{"formula": "NbGe2", "sg": "P6222", "experimental value": "density = 8.295 g/cm³ (CrSi2 type, X-ray density)", "xc": "r2SCAN meta-GGA", "mean atomic volume Vat (T = 300 K) [Å^3/atom]": 16.33, "density at room temperature [g/cm³]": 8.07, "bulk modulus without zero-point or thermal effects [GPa]": 153, "modulus of hydrostatic compression at a temperature of 0 K [GPa]": 151, "modulus of hydrostatic compression at a temperature of 300 K [GPa]": 147, "isobaric heat capacity at room temperature [J/(mol K)]": 72.3}
{"formula": "Co₃Ir₃W₂", "sg": "P-6m2", "case": "+1.5% biaxial strain in (11-20), no Poisson relaxation", "xc": "PBEsol+DMFT", "electronic specific heat coefficient [mJ/(mol K²)]": 27.672}
{"formula": "Si₃₀.₄Ca₇.₂B₄.₆O₂₃.₇N₃₄.₁ glass", "xc": "r2SCAN+rVV10", "remark": "a learned potential made the glass", "S_vib at room temperature [k_B per atom]": 1.53, "zero-point energy (ZPE) [meV atom⁻¹]": 105}
{"formula": "YV2Co2", "sg": "I4/mmm", "xc": "r2SCAN meta-GGA", "formation energy relative to the convex hull [meV atom⁻¹]": 95, "atomisation energy per atom [eV atom⁻¹]": 4.63, "DOS at EF [per eV per atom]": 0.73, "bare Sommerfeld coefficient [mJ/(mol K²)]": 8.60, "ρ [g/cm³]": 6.65}
{"formula": "Ga₃CuHf₄", "sg": "Pmm2", "xc": "r2SCAN meta-GGA", "formation energy relative to the convex hull [meV atom⁻¹]": 47, "atomisation energy per atom [eV atom⁻¹]": 5.19, "DOS at EF [per eV per atom]": 0.69, "bare Sommerfeld coefficient [mJ/(mol K²)]": 13.04, "ρ [g/cm³]": 11.28, "E_form (SOC) [eV atom⁻¹]": -0.461}
{"formula": "RhCuAg4", "sg": "Pmmm", "xc": "PBEsol+DMFT", "electronic specific heat coefficient [mJ/(mol K²)]": 14.424}
{"formula": "La3Pd7Ga4", "sg": "C2/m", "xc": "r2SCAN meta-GGA", "formation energy relative to the convex hull [meV atom⁻¹]": 19, "atomisation energy per atom [eV atom⁻¹]": 4.56, "DOS at EF [per eV per atom]": 0.47, "bare Sommerfeld coefficient [mJ/(mol K²)]": 15.7, "ρ [g/cm³]": 8.88}
{"formula": "ZrHf₂Mg₃N₆", "sg": "C2/m", "xc": "r2SCAN meta-GGA", "constant-volume heat capacity (Cv, 50 K) [J/(mol K)]": 25, "constant-volume heat capacity (Cv, 100 K) [J/(mol K)]": 80, "constant-volume heat capacity (Cv, 200 K) [J/(mol K)]": 176, "constant-volume heat capacity (Cv, 298 K) [J/(mol K)]": 227, "constant-volume heat capacity (Cv, 600 K) [J/(mol K)]": 277, "constant-volume heat capacity (Cv, 1000 K) [J/(mol K)]": 292}